Simulation summary

1. orthorhombic ScPtCoCu (Pmmm, #47): DFT (PBEsol) average DOS within approximately ±0.2 eV of the Fermi level 0.911 states/eV per atom, Fermi-surface average of vF 2.191 10⁵ m/s, electron spin polarization in an energy window around EF -74.85 %, highest spin magnetic moment among all atomic sites 0.714 μ_B
2. monoclinic Au2CdPbS3Te (Cm, #8), cell parameters taken from Ag2CdPbS3Te: r2SCAN meta-GGA (remark: doubtful: a control may not isolate what it is meant to, or may not be quite as described) average DOS within approximately ±0.2 eV of the Fermi level 0.374 states/eV per atom, Voigt–Reuss–Hill shear modulus 3.77 GPa, E_Hill 10.89 GPa
3. trigonal Co2Al2Sn (P-3m1, #164): WC average DOS within approximately ±0.2 eV of the Fermi level 0.694 states/eV per atom
4. tetragonal Sc2HfCu (P4/mmm, #123), -1% axial strain in the [001] direction: DFT (PBEsol) average DOS within approximately ±0.2 eV of the Fermi level 1.037 states/eV per atom, Fermi-surface average of vF 2.764 10⁵ m/s, E_strained − E_unstrained 0.639 meV/atom, applied uniaxial stress (σ > 0 for tension) -0.746 GPa
5. hexagonal Sc3AuIn2Al3 (P-62m, #189): r2SCAN meta-GGA average DOS within approximately ±0.2 eV of the Fermi level 0.410 states/eV per atom
6. cubic Zr3NbN (Pm-3m, #221): MS0 average DOS within approximately ±0.2 eV of the Fermi level 0.583 states/eV per atom
7. rhombohedral TiF (R-3m, #166): vdW-DF2 (remark: doubtful: the average over energy may be far from the value at the Fermi level itself, and can even change the other way) average DOS within approximately ±0.2 eV of the Fermi level 0.354 states/eV per atom, Fermi-surface average of vF 1.493 10⁵ m/s
8. tetragonal ScAsTe(100) slab (P4/nmm, #129), 7.8 Å thick film: DFT-LDA average DOS within approximately ±0.2 eV of the Fermi level 0.147 states/eV per atom
9. tetragonal ZnLa2N2 (I4/mmm, #139): HSE06 hybrid DFT average DOS within approximately ±0.2 eV of the Fermi level 0.284 states/eV per atom
10. PtPd2Al (Fmmm), +2% uniaxial strain along [100]: HSE06 hybrid DFT average DOS within approximately ±0.2 eV of the Fermi level 0.333 states/eV per atom
11. Sc2HfInC (P4/mmm), +1% uniaxial strain along [110]: HSE06 hybrid DFT average DOS within approximately ±0.2 eV of the Fermi level 0.326 states/eV per atom, E_strained − E_unstrained 1.256 meV/atom, applied uniaxial stress (σ > 0 for tension) 2.159 GPa
12. rhombohedral Co2PtNi2(10-11) slab (R-3m, #166), 6.7 Å thick film: DFT-LDA average DOS within approximately ±0.2 eV of the Fermi level 1.485 states/eV per atom, electron spin polarization in an energy window around EF -71.64 %, highest spin magnetic moment among all atomic sites 1.933 μ_B
13. hexagonal PtNi7 (P-6m2, #187): HSE06 hybrid DFT average DOS within approximately ±0.2 eV of the Fermi level 0.393 states/eV per atom, electron spin polarization in an energy window around EF -45.04 %, highest spin magnetic moment among all atomic sites 0.899 μ_B
14. hexagonal Ti4GaSn (P-6m2, #187), under biaxial strain of +1% in the (0001) plane: SCAN average DOS within approximately ±0.2 eV of the Fermi level 0.966 states/eV per atom
15. orthorhombic Cu2GeS3 (Imm2, #44), -0.75% axial strain in the [010] direction: r2SCAN+SOC average DOS within approximately ±0.2 eV of the Fermi level 0.065 states/eV per atom, E_strained − E_unstrained 0.364 meV/atom, applied uniaxial stress (σ > 0 for tension) -0.843 GPa
16. tetragonal VCo3Zn2 (P4/mmm, #123): PBEsol+SOC average DOS within approximately ±0.2 eV of the Fermi level 0.653 states/eV per atom
17. orthorhombic Hf5ZrAlAs2 (Amm2, #38): rev-vdW-DF2 average DOS within approximately ±0.2 eV of the Fermi level 0.281 states/eV per atom
18. rhombohedral HfNbGe2 (R-3m, #166): r2SCAN meta-GGA average DOS within approximately ±0.2 eV of the Fermi level 0.536 states/eV per atom, Fermi-surface average of vF 4.201 10⁵ m/s, isotropically averaged Drude plasma energy 3.932 eV, unscreened plasma energy in the basal plane 4.056 eV, bare c-axis plasma frequency ωp,c 3.670 eV, (ρλ)_avg over directions 15.62 10⁻¹⁶ Ω m²
19. rhombohedral Al5N2P2As (R3m, #160), -3% axial strain in the [1-100] direction: optB88-vdW average DOS within approximately ±0.2 eV of the Fermi level 0.046 states/eV per atom
20. RuGa2Al6 (P-62m): DFT (PBEsol) average DOS within approximately ±0.2 eV of the Fermi level 0.278 states/eV per atom
21. D019 Ni3Al(10-10) slab, 8.7 Å thick film: DFT-LDA average DOS within approximately ±0.2 eV of the Fermi level 1.153 states/eV per atom, electron spin polarization in an energy window around EF -15.33 %, highest spin magnetic moment among all atomic sites 0.155 μ_B
22. tetragonal CaY2Cu (P4/mmm, #123): r2SCAN meta-GGA average DOS within approximately ±0.2 eV of the Fermi level 0.916 states/eV per atom, Fermi-surface average of vF 2.886 10⁵ m/s, isotropically averaged Drude plasma energy 2.869 eV, unscreened plasma energy in the basal plane 2.734 eV, bare c-axis plasma frequency ωp,c 3.122 eV, (ρλ)_avg over directions 21.62 10⁻¹⁶ Ω m²
23. orthorhombic Ta6Te3S (Amm2, #38): MGGAC (remark: doubtful) average DOS within approximately ±0.2 eV of the Fermi level 0.570 states/eV per atom
24. B27-TiB, +1.5% axial strain in the [100] direction: BEEF-vdW average DOS within approximately ±0.2 eV of the Fermi level 0.511 states/eV per atom, E_strained − E_unstrained 2.701 meV/atom, applied uniaxial stress (σ > 0 for tension) 5.592 GPa
25. rock salt YSb (Fm-3m, #225): DFT (PBEsol) average DOS within approximately ±0.2 eV of the Fermi level 0.149 states/eV per atom, Voigt–Reuss–Hill shear modulus 37.70 GPa, E_Hill 94.88 GPa, elastic stiffness coefficient c11 162.6 GPa, elastic stiffness coefficient c12 16.90 GPa, elastic stiffness coefficient c44 23.46 GPa
26. Ti2AlC MAX phase (P63/mmc), -2% uniaxial strain along [0001]: MS-PBEl average DOS within approximately ±0.2 eV of the Fermi level 0.323 states/eV per atom
27. rhombohedral ZrRuSi2 (R-3m, #166), cell parameters taken from ZrCoSi2: DFT (PBEsol) average DOS within approximately ±0.2 eV of the Fermi level 0.448 states/eV per atom, Fermi-surface average of vF 4.224 10⁵ m/s, isotropically averaged Drude plasma energy 4.442 eV, unscreened plasma energy in the basal plane 4.848 eV, bare c-axis plasma frequency ωp,c 3.492 eV, (ρλ)_avg over directions 13.23 10⁻¹⁶ Ω m²
28. Hf2ZrNbN4 (P-6m2), (11-20) surface, 7.7 Å film: r2SCAN+SOC average DOS within approximately ±0.2 eV of the Fermi level 0.413 states/eV per atom
29. monoclinic Ni2AgAl5 (P2, #3): DFT-LDA average DOS within approximately ±0.2 eV of the Fermi level 0.334 states/eV per atom
30. Ge4SiC (P3m1), -3% biaxial strain in the (0001) plane: DFT (PBEsol) average DOS within approximately ±0.2 eV of the Fermi level 0.253 states/eV per atom, E_strained − E_unstrained 18.21 meV/atom, mean in-plane stress σ∥ (positive = tensile) -4.659 GPa
31. Mo2Cu3Ag3 (Amm2), on the lattice of Mo2Ru3Ag3: DFT (PBEsol) average DOS within approximately ±0.2 eV of the Fermi level 0.942 states/eV per atom
32. cubic BaSrRhNiO6 (F-43m, #216): PBEsol+SOC (remark: doubtful: the run may have ended in a false, metastable or unconverged electronic or spin state) average DOS within approximately ±0.2 eV of the Fermi level 1.103 states/eV per atom, highest spin magnetic moment among all atomic sites 0.502 μ_B, largest absolute orbital contribution to an atom's magnetic moment 0.060 μ_B